HSE06 gives the carbon-hydrogen pair (C_As–H_i) in zinc-blende AlAs [F-43m, No. 216] a metastable (-/0) defect level above the top of the valence band of 2.03 eV, a metastable (-/0) defect level below the bottom of the conduction band of 0.06 eV, a metastable (2-/-) defect level above the top of the valence band of 1.28 eV and a metastable (2-/-) defect level below the bottom of the conduction band of 0.81 eV. r2SCAN predicts that B5N3PAs [Imm2, No. 44] (at 4 GPa) (remark: without LO-TO splitting) has a highest phonon wavenumber at q = 0 (without LO–TO splitting) of 1052 cm^-1. r²SCAN+rVV10 predicts that Nb(110)/W2C(111) (remark: this method failed its lab check) has a separation work of 4.23 J m-2, a W_adh (upper limit 2 × metal surface energy) of 4.23 J m-2 and a θ_c of 45 deg. r²SCAN+rVV10 shifted to the HSE06 gap gives CsNa2Tl3Cl6 [C2/m, No. 12] a n (λ = 589 nm, E at 47° to a) of 1.89, a b-axis refractive index at 589 nm of 1.90 and a principal refractive index at 589 nm (axis inclined 36° to c) of 1.91. HSE06 gives a (100)-oriented surface of Ni3GeSi2 [P21/m, No. 11] (11.4 Å film) a computed E_gap of 0.0 eV. r2SCAN predicts that NaYPd6O8 [Pm-3, No. 200] has a spectral reflectance R(λ) at 450 nm of 34 %, a spectral reflectance R(λ) at 550 nm of 30 %, a spectral reflectance R(λ) at 633 nm of 46 % and a spectral reflectance R(λ) at 650 nm of 46 %. r²SCAN+rVV10 gives In3Te [I4/mmm, No. 139] an In 5s partial density of states at the Fermi level per eV per In atom of 0.086, an In 5p partial density of states at the Fermi level per eV per In atom of 0.25, a Te 5s partial density of states at the Fermi level per eV per Te atom of 0.038 and a Te 5p partial density of states at the Fermi level per eV per Te atom of 0.19. r2SCAN gives HfCo2P2 [I4/mmm, No. 139] an average DOS within approximately ±0.2 eV of the Fermi level of 0.314 states/eV per atom, a spin polarization near the Fermi level of -16.90 % and a max. atomic spin moment m_s of 0.695 Bohr magnetons. r²SCAN+U predicts that the (100) surface of NiTi2O5 [Cmcm] (ending in NiTi2O5 over NiTi2O5) has a surface relaxation Δz of the outer Ni atoms (relative to the slab center, outward positive) of -0.07 Å and a surface relaxation Δz of the outer Ti atoms (relative to the slab center, outward positive) of -0.11 Å. r2SCAN predicts that K2Ge(OH)6 [R-3, No. 148] has an electron band mass of 0.44 m_0. r2SCAN gives LaAu2GaAl [P4/nmm, No. 129] a ⟨q_Bader⟩(La) of 1.63 e, a ⟨q_Bader⟩(Au) of -1.77 e, a ⟨q_Bader⟩(Ga) of 0.27 e and a ⟨q_Bader⟩(Al) of 1.65 e. SCAN+rVV10 gives CoIrF6 [R-3, No. 148] (at 3 GPa) a computed E_gap of 0.0 eV. r2SCAN predicts that Rh12IrPt3 [P4/mmm, No. 123] has a volume-normalised absorption cross-section of a small spherical particle in water over 400–700 nm of 6.8 μm²/μm³ and a volume-normalised absorption cross-section of a small spherical particle in water over 700–1350 nm of 1.5 μm²/μm³. r²SCAN+rVV10 with HSE06 band edges predicts that O on Br's site in LaSbS2Br2 [P21/c] (site 4e at 0.34 0.18 0.66, in the growth that favours it most) has a ΔH_f (E_F = E_VBM + E_g/2) of 1.15 eV. G0W0+BSE gives CdZrSi2O7 [C2, No. 5] a binding energy of the lowest zero-momentum exciton of 0.614 eV, a first bright exciton energy E_X of 5.902 eV, an optical reflectivity at a wavelength of 589 nm of 8.887 % and an index of refraction at 589 nm of 1.849. r2SCAN gives Ga2SeS2 [Cc] (at 300 K) a lattice heat conductivity of 6.6 W/(m K), a lattice thermal conductivity κ_l in the absence of isotopic disorder of 6.7 W/(m K), a κ_ph with boundary scattering for 100 nm grains of 3.3 W/(m K), a lattice thermal diffusivity α_L of 4.1 mm²/s, a volumetric specific heat at constant volume of 1.61 MJ/(m³ K) and a heat-capacity-weighted anharmonic linewidth (% of frequency) of 1.1.